First-principles data

K2La2ZrO6 in Cmcm / DFT-r2SCAN / bulk modulus B 62 GPa
PNF2 in Cmc21 / r2SCAN+rVV10 / bulk modulus B 18 GPa
BaNiF6 in R-3m / r2SCAN+U / bulk modulus B 59 GPa
Rh3Te8 in R-3 / r2SCAN+rVV10 / bulk modulus B 72 GPa
Al2Ag5 in C2/c / DFT-r2SCAN / bulk modulus B 108 GPa
Ba2SiS8O28 in P21/c / DFT-r2SCAN / bulk modulus B 19 GPa
Rh3ErB2 in P6/mmm / DFT-r2SCAN / bulk modulus B 230 GPa
Zr3La4O12 in P-1 / DFT-r2SCAN / bulk modulus B 149 GPa
In2Pd4La in I4/mmm / DFT-r2SCAN / bulk modulus B 117 GPa
Sr2CaAu in Cmcm / DFT-r2SCAN / bulk modulus B 20 GPa
Co4Cu3CaO12 in Im-3 / r2SCAN+U / bulk modulus B 214 GPa
CuBa2GeSi2 in Pmm2 / r2SCAN+rVV10 / bulk modulus B 59 GPa
Sc2CoAgC in P4/mmm / DFT-r2SCAN / bulk modulus B 125 GPa
Th2GeC in R-3m / DFT-r2SCAN / bulk modulus B 116 GPa
gadolinium calcium oxyborate in Cm / B3LYP / bulk modulus B 101 GPa
SrAgIn2Sn in I4mm / DFT-PBEsol / bulk modulus B 51 GPa